Calculated properties

Compound & Space group & System & Theory & Remark & Result \\
\hline
monoclinic copper germanium selenide & Cc, No. 9 & native copper interstitial, in the growth that favours it most & r2SCAN with HSE06 band edges & - & formation energy with Fermi level at valence band top (charge +1) 0.81 eV; formation energy with Fermi level at valence band top (charge 0) 1.27 eV; formation energy with Fermi level at valence band top (charge -1) 2.50 eV \\
monoclinic Os2AsP3 & Pm, No. 6 & - & r2SCAN & - & hole mass (at 5° from a) 0.84 m_e; hole mass (along b) 1.1 m_e; hole mass (at 5° from the normal to the ab plane) 1.7 m_e \\
hexagonal PtPdCo2 & P-6m2, No. 187 & - & r2SCAN & - & formation energy 0.0 eV/atom \\
Ca2Ta2O7(110) [Fd-3m] on top of CdCN2(01-12) [R-3m] & - & - & r2SCAN+rVV10 with HSE06 band edges & - & valence offset (film less substrate) -0.20 eV; conduction offset (film less substrate) -0.09 eV \\
trigonal diiron silicide & P-3m1, No. 164 & - & HSE06 & - & theoretical band gap 0.0 eV \\
Mg2Pd2Si & C2/c & - & r2SCAN & - & absorption of a small sphere in water (400 to 700 nm) 18 μm²/μm³; absorption of a small sphere in water (700 to 1350 nm) 4.8 μm²/μm³ \\
monoclinic Ti6C3O2 & C2/m, No. 12 & - & isotropic Eliashberg theory in r2SCAN & - & superconducting temperature by isotropic Eliashberg theory 0.0 K \\
monoclinic HfPbGe2O7 & C2, No. 5 & - & r2SCAN & - & distance to the next valence band 0.85 eV \\
monoclinic MnTl2CsBr6 & P21/c, No. 14 & - & r2SCAN+U+rVV10 & - & site moments (Mn) 4.05 μB \\
hexagonal hafnium(II) chloride & P63/mmc, No. 194 & - & rev-vdW-DF2 & - & formation energy -1.7 eV/atom \\
tetragonal NbLaBa2O6 & I4/m, No. 87 & neutral oxygen vacancy (6-fold site), 40-atom cell & HSE06 & - & theoretical widest gap near the Fermi level 2.926 eV; theoretical gap between filled and empty levels 0.000 eV; largest spin moment on one atom 0.184 μB \\
orthorhombic V2CaO5 & Pmmn, No. 59 & - & r2SCAN+U & - & volume 12 Å³/atom \\
La2FeAlO6 & I4/m & Cd substituting for Fe, 1 in 4 & PBEsol & not the ground state & net spin moment of the cell 14 μB; largest spin moment on one atom 3.788 μB \\
HoAl3(BO3)4 & R32 & Zr on Ho's site & HSE06 & 4f levels left out & transition level above valence band (+1/0) 4.59 eV; transition level below conduction band (+1/0) 2.93 eV; transition level above valence band (0/-1) 6.28 eV; transition level below conduction band (0/-1) 1.25 eV; transition level above valence band (-1/-2) 6.74 eV; transition level below conduction band (-1/-2) 0.79 eV \\
rhombohedral PuLa3K4Te8 & R-3m, No. 166 & - & r2SCAN+rVV10 & - & electron effective mass 11.00 m_e \\
GGG garnet & - & - & r2SCAN & - & electron density of states mass 0.34 m_e; effective density of conduction states at 300 K 5e+18 per cm³; distance to the next conduction band of its spin 0.86 eV; hole mass 13 m_e; hole density of states mass 14 m_e; effective density of valence states at 300 K 1.3e+21 per cm³ \\
monoclinic potassium germanium trichloride & P21/m, No. 11 & substitutional gallium on the germanium site, 1 in 6 & r2SCAN & - & net spin moment of the cell 1 μB; largest spin moment on one atom 0.272 μB \\
In3Ga2P3Sb2 & R3m & +2% uniaxial strain along [1-100] & WC & - & theoretical band gap 0.0 eV \\
YAuIn2 & Cmcm & (021) surface & r2SCAN & - & surface energy 0.8 J/m2 \\
rhombohedral Zr6BeBa3Cl18 & R-3c, No. 167 & - & r2SCAN+rVV10 & - & electron effective mass 5.30 m_e \\
LaAlGe & I41md & - & r2SCAN + spin-orbit coupling & The undoped crystal's own electrons and holes change the coefficient by 10 μV/K or more up to 10²⁰ per cm³ at 300 K, up to 10²¹ at 600 K and up to 10²¹ at 900 K, and the second set's often at heavier doping and lower temperature too. Those values, of which some even have their sign reversed, hang on the overlap, and on giving electrons and holes the same relaxation time. r2SCAN can close a real gap. HSE06 gives these bands no gap & undoped Seebeck coefficient (a, 300 K) -14 μV/K; undoped Seebeck coefficient (a, 600 K) -3 μV/K; undoped Seebeck coefficient (a, 900 K) -3 μV/K; undoped Seebeck coefficient (c, 300 K) 14 μV/K; undoped Seebeck coefficient (c, 600 K) 14 μV/K; undoped Seebeck coefficient (c, 900 K) -1 μV/K \\
interface between Pd(111) and Ti-ended PbTiO3(100) & - & - & r2SCAN+rVV10 & - & spacing 2.19 Å \\
trigonal ZnCd2K3F9 & P-3m1, No. 164 & - & r2SCAN & - & electrons per atom (filled shells, F 2p) 5.8; band centre from the valence band top (filled shells, F 2p) -2.45 eV \\
I-copper tungsten selenide & - & - & HSE06 + spin-orbit coupling & - & undoped Seebeck coefficient (900 K) 578 μV/K \\
cubic IrRhFeMg & F-43m, No. 216 & - & r2SCAN & - & plasma frequency 5.24 eV; rms Fermi velocity 6.45 ×10⁵ m/s; resistivity times mean free path 12.4 ×10⁻¹⁶ Ω m²; spin polarisation of current 69 % \\
Cu7O4(TeO4)2(SO4)2 & P-1 & - & r2SCAN & - & theoretical whole band gap of the insulating spin 0.75 eV \\
monoclinic CuPdLa2 & P21/m, No. 11 & - & r2SCAN & - & shear modulus 10.7 GPa; Young's modulus 30.2 GPa; Poisson ratio 0.41; density 7.29 g/cm³; hydrostatic bulk modulus 57.4 GPa; universal anisotropy index 0.78 \\
rhombohedral Ba2TeI2 & R-3m, No. 166 & - & GLLB-SC & - & electron effective mass 0.69 m_e \\
Bi3(TeO6)(BO3) & P63 & Co on Te's site & r2SCAN with HSE06 band edges & further charges may be stable & transition level above valence band (-1/-2) 1.31 eV; transition level below conduction band (-1/-2) 2.72 eV; transition level above valence band (-2/-3) 2.05 eV; transition level below conduction band (-2/-3) 1.98 eV; transition level above valence band (-3/-4) 3.25 eV; transition level below conduction band (-3/-4) 0.78 eV \\
tetragonal AlInMnSe4 & I-4, No. 82 & - & r2SCAN+rVV10 and HSE06 & - & electronic permittivity 5.75; ionic permittivity 2.85; refractive index 2.40; birefringence 0.005; reflectance below the gap 0.169; electronic polarisability 27.1 Å³ per formula unit \\
monoclinic gallia & - & gallium vacancy neighboring substitutional sulfur on the oxygen site & HSE06 & S_O–v_Ga can rearrange into a lower defect & metastable transition level above valence band (+2/+1) 2.48 eV; metastable transition level below conduction band (+2/+1) 1.71 eV; metastable transition level above valence band (+1/0) 1.76 eV; metastable transition level below conduction band (+1/0) 2.43 eV; metastable transition level above valence band (-1/-2) 3.13 eV; metastable transition level below conduction band (-1/-2) 1.06 eV \\
monoclinic Ti4Ge3Si & P21/m, No. 11 & Ga as a dilute alloying solute & r2SCAN & it replaces Ge; with a chemical potential of 0.0 eV for the replaced atom & heat of solution from its element 0.03 eV \\